DFT-r2SCAN gives ε-O5PV [Cc] a formation enthalpy of -2.43 eV/atom. Measurements on O5PV (phase not stated) find a formation enthalpy of -1658.5 kJ/mol (298 K).